Computed values

With r2SCAN+rVV10, we obtain for amorphous Se-Ge-Sb (23 at.% Ge and 23 at.% Sb, balance Se) (remark: a learned potential made the glass) a ρ of 4.94 g/cc. Calculations on amorphous SiMgON (24.3 at.% Si, 18.3 at.% Mg, 38.5 at.% O and 18.9 at.% N) with a learned potential yield a ρ of 2.761 g/cc, a number density of 82.823 atoms/nm³ and a mean cationic coordination number of 4.337. With r2SCAN meta-GGA, we obtain for Ca1 Mg1 Y1 (space group P4/nmm, no. 129) a mass density of 2.60 g/cc. Calculations on F13 H4 Mo2 N1 (space group C2, no. 5) with r2SCAN+rVV10 yield a mass density of 3.43 g/cc, an E_hull (compound itself excluded from the hull) of 20 meV atom⁻¹ and a cohesive energy (E_coh) of 4.06 eV per atom. With r2SCAN meta-GGA, we obtain for Fe1 Ru1 Sc1 Ti1 (space group F4̄3m, no. 216) (remark: doubtful) a mass density of 6.970 g/cc, an avg. NN distance r_NN of 2.683 angstrom, an a of 6.197 angstrom and a ⟨d_NN⟩ (Ti site, 8-fold coordination) of 2.683 angstrom. Calculations on Ba2 Bi2 Cs1 O7 (space group I4/mmm, no. 139) with r2SCAN meta-GGA yield a mass density of 7.41 g/cc, an E_hull (compound itself excluded from the hull) of 19 meV atom⁻¹, a cohesive energy (E_coh) of 4.27 eV per atom and a density of states at the Fermi level of 0.10 per eV per atom. Calculations on As2 Cs1 V1 (space group Fd3̄m, no. 227) with r2SCAN meta-GGA yield a mass density of 3.837 g/cc, an avg. NN distance r_NN of 2.791 angstrom, an a of 10.49 angstrom and a ⟨d_NN⟩ (As site, 2-fold coordination) of 2.272 angstrom. Calculations on B48 Ca9 F10 Li10 Te2 (space group P4/mmm, no. 123) (ISPIN = 1) with r2SCAN+rVV10 yield a mass density of 2.73 g/cc, a cohesive energy (E_coh) of 5.63 eV per atom and a density of states at the Fermi level of 0.035 per eV per atom.